Simulation summary

Q: What does r2SCAN give for Ba4InIrO8(041) (space group Cmmm) (outermost layer BaO, subsurface 2 O, from the bulk band edges)?
A: The surface ionisation energy is 3.0 eV.